DFT results

Task: estimate the r2SCAN meta-GGA result for Ca₃Si₂O₇ [#14].
Answer: unit cell volume 642.2 Å³, number of formula units Z 4 and volume per atom 13.38 Å³

Task: estimate the r2SCAN meta-GGA result for Nb₁₀V₁₄GaSn₇H₂ [#25].
Answer: volume of the conventional unit cell 544.3 Å³ and number of formula units Z 1

Q: What does r2SCAN meta-GGA give for Pd5CuBi2 [Pmma]?
A: The volume of the unit cell is 273.0 Å³ and the number of atoms in the cell is 16.

Task: estimate the r2SCAN+U result for SrCa₇Mn₆Ti₂O₂₄ [#38].
Answer: volume of the conventional unit cell 850.4 Å³ and number of formula units Z 2